HfOS [P213], temperature: 300, carriers: holes, doping: 19
functional: r2SCAN
ratio of the maximum p-type power factor along the best axis to the worst-axis power factor at the same carrier concentration (AMSET, 300 K): 1.0
ZT_max (p-type, T = 300 K, κ_ph assumed): 0.41
hole deformation potential Ξ_h: 2.1 eV
ε_∞ used in AMSET: 6.6